First-principles data

γ-indium(III) sulfide was studied in r2SCAN+rVV10, where its dNN(In–S) equals 2.51 angstrom.

AlN (aluminum nitride) was studied in HSE06+D3, where its B0 equals 221 GPa. In the lab, AlN (P63mc) shows a bulk modulus of 202 GPa (wurtzite).

orthorhombic Ni(O2)F (C2221) (absolute temperature 300 K) was studied in r2SCAN+U, where its median group velocity vg of the heat carriers in the most thermally resistive direction equals 2.2 km s⁻¹ and its median relaxation time τ of the heat carriers in the most thermally resistive direction equals 1.6 ps.

Sr2NiSbO6 (C2/m) was studied in r2SCAN+U, where its volume dependence of the magnetic moment, ∂ln m/∂ln V equals 2.31 and its bulk modulus under hydrostatic loading equals 133 GPa.

Within r²SCAN, tetragonal Ni3Pt4 (I4/mmm) is found to have a magnetic moment per atom of 0.54 μB/atom.

Within r²SCAN, tetragonal SmBi2O4Br (P4/mmm) (absolute temperature 300 K) is found to have a median group velocity vg of the heat carriers in the most thermally resistive direction of 1.6 km s⁻¹ and a median relaxation time τ of the heat carriers in the most thermally resistive direction of 57 ps.

tetragonal ZrTaFe2 (P4/mmm) was studied in r²SCAN, where its softest optical mode frequency at q = 0 (negative if unstable) equals 101.1 cm⁻¹.

Within r²SCAN, rhombohedral Au4In2Sn (R-3m) is found to have a CIELAB lightness L* of 93, an a* value of 0.00, a CIE b* of 3 and a CIE 1976 a,b chroma of 3.